Simulation summary

| crystal | space group | case | experiment | method | result |
|---|---|---|---|---|---|
| Cs2MgI4 | I4/mmm | - | - | r2SCAN+rVV10 | cell volume per atom 45.1 Å³ per atom |
| calcium boride | Pm-3m | - | Young's modulus 451 GPa (298 K) | PET-MAD-S 1.6 (machine-learned potential) | G_Hill 90.91 GPa; Young's modulus (Voigt–Reuss–Hill average) 223.9 GPa; c11 380.1 GPa; c12 18.43 GPa; c44 55.15 GPa; Hill-averaged Poisson ratio 0.232 |
| V2Ag2C | R-3m | - | - | HSE06 | frequency of the lowest Γ-point optical mode (negative values denote imaginary frequencies) 55.32 cm⁻¹ |
| BaY2Se4 | Pnma | - | - | r2SCAN+rVV10 | C44 36.4 GPa; C55 24.5 GPa; C66 30.3 GPa |
| CsScTe2 | R-3m | - | - | r2SCAN+rVV10 | cell volume per atom 35.4 Å³ per atom |
| Zn5TeSe4 | I-4m2 | - | - | r2SCANh | net spin moment 0.00 μB per atom |
| Sr2CoPdAs4 | Amm2 | - | - | r2SCAN | n(Co 3d) per atom summed over filled states 7.9; occupied Co 3d band centre relative to EF -1.98 eV; n(Pd 4d) per atom summed over filled states 9.3; occupied Pd 4d band centre relative to EF -3.63 eV; n(As 4s) per atom summed over filled states 1.7; occupied As 4s band centre relative to EF -11.15 eV |
| Hf3Zr2S4Se6 | - | two-dimensional crystal | - | HISS | ionization potential 6.75 eV |